DFT results

Task: estimate the GGA-PBEsol result for rhombohedral Al7P2As3Sb2 in R3m (biaxially strained by +3% in the (10-10) plane, cell otherwise fixed).
Answer: E_strain 20.87 meV per atom and direction-averaged in-plane stress σ_ip (positive for tension) 4.391 GPa

Task: estimate the r²SCAN result for tetragonal Co2V3 in P4/mmm (keeping the V3Ru2 lattice).
Answer: net magnetization 0.7 μB/atom

Task: estimate the r²SCAN result for hexagonal In4Sc5 in P63/mcm.
Answer: ρλ product along the least favorable axis 42.2 ×10⁻¹⁶ Ω m² and spin polarization of the current 0.0 %

Q: What does GGA-PBEsol give for trigonal Ag7Cu2 in P-31m?
A: The DOS within ~0.4 eV of E_F is 0.257 states/eV per atom, the polycrystalline shear modulus in the Voigt-Reuss-Hill approximation is 33.85 GPa, the Hill Young's modulus E_H is 93.23 GPa, the C11 is 185.6 GPa, the C12 is 103.0 GPa and the C13 is 89.69 GPa.

Q: What does r²SCAN give for tetragonal BeZnSe2 in P-4m2 (for T = 300 K)?
A: The lattice thermal conductivity (κ_l) along [100] is 24 W/(m K), the lattice contribution to the b-axis thermal conductivity is 24 W/(m K) and the κ_ph ∥ c is 18 W/(m K).

Q: What does r²SCAN give for tetragonal Ga2Ir2Gd in I4/mmm (remark: without LO-TO splitting)?
A: The highest phonon wavenumber at q = 0 (without LO–TO splitting) is 260 cm-1.

Task: estimate the r²SCAN result for hexagonal PtPdSi in P-62m.
Answer: density of states at the Fermi energy 0.18 per eV per atom

Q: What does r²SCAN give for cubic OsKO3 in Pm-3m?
A: The maximum local magnetic moment is 0.98 μB and the net magnetization is 0.00 T.

Q: What does r²SCAN give for orthorhombic ordered Hf0.75Zr0.125Ti0.125 in Amm2?
A: The Fermi-level DOS including spin-orbit effects is 0.69 per eV per atom and the atomization energy per atom with SOC is 5.77 eV per atom.

Task: estimate the r2SCAN+rVV10 result for Fm-3m Au(100) on R-3m AgInO2(01-12) (remark: this method failed a lab check: work of separation).
Answer: work of interfacial separation 1.24 J/m2

Task: estimate the r²SCAN result for orthorhombic CoV12Ge3 in Pmmm.
Answer: per-atom electron population of the occupied Ge(4p) states 3.3 and E_F-referenced center of mass of the occupied Ge 4p partial DOS -3.76 eV

Q: What does PBE0 give for Zr_Hf-Ba_Hf in monoclinic hafnium dioxide?
A: The metastable (-1/-2) thermodynamic transition level above the valence band edge is 1.90 eV.

Q: What does r2SCAN+rVV10 give for trigonal ordered PtSe1.5S0.5 in P-3m1?
A: The phonon free energy at 50 K is 34 meV per atom, the phonon free energy at 100 K is 31 meV per atom, the phonon free energy at 200 K is 13 meV per atom, the phonon free energy at 298 K is -15 meV per atom, the phonon free energy at 600 K is -142 meV per atom and the phonon free energy at 1000 K is -371 meV per atom.

Task: estimate the r²SCAN result for tetragonal Ga2CuPt4Cr in P4/mmm.
Answer: shortest Pt–Cu bond length 2.67 Å, shortest Pt–Ga bond length 2.67 Å and shortest Cr–Pt bond length 2.70 Å

Q: What does HSE give for Cu_i-C_O in low quartz (silicon dioxide)?
A: The (+2/+1) thermodynamic transition level above the valence band edge is 0.95 eV, the (+2/+1) thermodynamic transition level below the conduction band edge is 6.83 eV, the (+1/0) thermodynamic transition level above the valence band edge is 3.13 eV, the (+1/0) thermodynamic transition level below the conduction band edge is 4.66 eV, the (0/-1) thermodynamic transition level above the valence band edge is 5.26 eV and the (0/-1) thermodynamic transition level below the conduction band edge is 2.52 eV.

Q: What does r2SCAN+rVV10 give for tetragonal ordered Mg0.5Cd0.5InCl3 in P4mm?
A: The shortest Mg–Cl bond length is 2.46 Å, the shortest Cd–Cl bond length is 2.50 Å and the shortest In–Cl bond length is 3.27 Å.

Task: estimate the GGA-PBEsol result for rhombohedral ordered Cd0.4Mg0.6S0.4Te0.6 in R3m (biaxially strained by +2% in the (0001) plane).
Answer: wavenumber of the lowest-lying optical phonon at the Brillouin zone centre (negative if imaginary) 23.16 cm-1

Task: estimate the r²SCAN result for orthorhombic FeMnB in Pmma.
Answer: volume 10 A^3/atom

Task: estimate the r2SCAN+rVV10 result for orthorhombic PtRb2Se2 in Immm (for T = 600 K).
Answer: frequency ω at which the normalized cumulative κ_L reaches 50% 40 cm-1 and frequency ω at which the normalized cumulative κ_L reaches 90% 94 cm-1

Q: What does r2SCAN with HSE06 band edges give for the Ni_V defect in triclinic V2Bi4O11 in P-1 (at the allowed chemical potentials that minimize its formation energy)?
A: The formation energy in the +2 charge state with the Fermi level at the valence band maximum is 0.59 eV, the formation energy in the 0 charge state with the Fermi level at the valence band maximum is 2.29 eV, the formation energy in the -1 charge state with the Fermi level at the valence band maximum is 3.96 eV, the formation energy in the -2 charge state with the Fermi level at the valence band maximum is 4.91 eV and the formation energy in the -3 charge state with the Fermi level at the valence band maximum is 6.76 eV.

Q: What does r²SCAN give for monoclinic ZrMnS3 in P21/m?
A: The absolute value of the nuclear quadrupole coupling constant of zirconium is 21.9 MHz and the Zr NQR frequency ν_NQR (highest line) is 6.25 MHz.

Task: estimate the PET-MAD-S 1.6 (machine-learned potential) result for orthorhombic PdFrO2 in Cmcm.
Answer: volume 25 A^3/atom

Task: estimate the HSE result for tetragonal Hf2Ba3S7 in I4/mmm.
Answer: calculated energy band gap 1.5 eV

Task: estimate the HSE result for trigonal ThMgN2 in P3m1.
Answer: calculated energy band gap 3.3 eV